Simulation summary

compound, space group, functional, remark, result
Cd3Y4Ag, P4/mmm, DFT-PBEsol, -, cell volume 196.2 Å³; number of formula units Z 1
PbSnSSe, R-3m, DFT-PBEsol, -, "unit-cell volume (hexagonal axes, Z = 6) 623.1 Å³"
orthorhombic calcium chloride, Pnnm, DFT-PBEsol, doubtful: the cell's symmetry or starting geometry may have kept it from a lower structure, cell volume 166.3 Å³; number of atoms in the cell 6
Ga2 O4 Se1 Ti1, Ibam, r2SCAN+U+rVV10, -, volume of the conventional unit cell (64 atoms) 848.6 Å³